First-principles data

Compound & Symmetry & Functional & Result \\
\hline
orthorhombic (H$_3$O)Fe$_2$O(AsF$_6$)$_4$F & Pmn2$_1$, no. 31 & r²SCAN+U+rVV10 & cell volume (Z = 2) 898.6 Å³ \\
tetragonal Ba$_3$Hg$_2$Cd$_6$Zn$_4$ & I4/mmm, no. 139 & DFT (PBEsol) & unit cell volume 748.5 Å³; number of atoms in the cell 30 \\
rhombohedral WB$_2$ & R$\bar{3}$m, no. 166 & DFT (PBEsol) & volume of the unit cell (hexagonal axes) 162.9 Å³; number of atoms in the cell 18 \\
Dy2(CN2)NCl & Cmmm & r²SCAN+rVV10 & conventional cell volume 429.0 Å³; number of atoms in the cell 28; volume per atom 15.32 Å³ \\